[MN15] stannite Cu2HgSnSe4 (I-42m): theoretical largest energy gap near the Fermi level = 1.067 eV, theoretical gap between the highest occupied and lowest unoccupied levels = 1.067 eV; vs measured: band gap 0.17 eV (stannite, 300 K, direct)
[r²SCAN] Nb2O5 (niobium(V) oxide) (P1, No. 1): energy offset between the first and second valence bands = 0.01 eV
[r2SCAN+rVV10 and r2SCAN] zero-dimensional perovskite tetracesium lead hexabromide: band center of the strongest IR absorption = 92 1/cm, integrated IR intensity (strongest peak) = 249 km/mol, total integrated IR intensity = 739 km/mol, largest ωLO among the polar modes = 131 1/cm
[r2SCAN with HSE06 band edges] Mg3WN4 (Pmn2_1, No. 31), Mg vacancy, 2a site at (0, 0.16, 0): zero-phonon transition energy for electron capture by the q = -1 defect = 3.21 eV, Franck–Condon shift for electron capture at charge -1 = 0.43 eV, ⟨ħω⟩ (e⁻ capture, initial q = -1) = 76 meV, lower limit on the Huang–Rhys factor for electron capture by a center of charge -1 = 5.6, classical NMP barrier (e⁻ capture, initial charge state -1) = 4.54 eV, PL band maximum ħω_max for radiative capture of a CBM electron in charge state -1 = 2.78 eV